## LaAgGa₆ (No. 123)
PET-OMAD-S (machine-learned potential) results
volume of the unit cell: 155.5 Å³
number of formula units Z: 1

## Ta₄Nb₂C₃N₃ (No. 189)
PBE+rVV10L results
volume of the unit cell: 134.2 Å³
number of atoms in the cell: 12
volume per atom: 11.19 Å³

## CaPdGa₂Si (No. 5)
PET-OMat-S (machine-learned potential) results
volume of the unit cell (Z = 2): 187.4 Å³

## RbHg2S2Br (P21/m)
r2SCAN+rVV10 results
volume of the unit cell: 400.4 Å³
number of atoms in the cell: 12

## CaAgSb (No. 11)
r2SCAN+rVV10 results
volume of the unit cell (18 atoms): 440.1 Å³

## Ta₇NbMo₄ (No. 139)
SevenNet-l3i5 (machine-learned potential) results
volume of the unit cell: 417.0 Å³
number of formula units Z: 2

## cubic antiperovskite Ca₃AuN
r2SCAN+rVV10 results
volume of the unit cell (Z = 1): 109.5 Å³

## MoWCrN₃ (No. 156)
DFT (PBEsol) results
volume of the unit cell (Z = 1): 56.23 Å³
volume per atom: 9.371 Å³

## Ba₄TeSe₂S (No. 74)
r2SCAN+rVV10 results
volume of the unit cell: 1184 Å³
number of formula units Z: 4

## Ti₄InSiC₂ (No. 187)
DFT (PBEsol) results
volume of the unit cell (Z = 1): 109.0 Å³

## BaAu2HfSe4 (I222)
HSE06 hybrid DFT results
volume of the unit cell: 472.1 Å³
number of formula units Z: 2

## CuAlAs₂P₂ (No. 5)
DFT (PBEsol) results
volume of the unit cell: 223.1 Å³
number of formula units Z: 2

## Sn₃GeSi₈ (No. 5)
PET-OMAD-S (machine-learned potential) results
volume of the unit cell (Z = 2): 562.2 Å³

## ordered Ge₀.₅Si₀.₅S₂ (No. 82)
DFT (PBEsol) results
volume of the unit cell: 270.2 Å³
number of atoms in the cell: 12
volume per atom: 22.52 Å³

## HfTa2C3 (I4/mmm)
PET-OMAD-S (machine-learned potential) results
volume of the unit cell: 135.7 Å³
number of atoms in the cell: 12
volume per atom: 11.31 Å³

## CaMg₂S₃ (No. 71)
SCAN+rVV10 results
volume of the unit cell: 231.3 Å³
number of atoms in the cell: 12
volume per atom: 19.28 Å³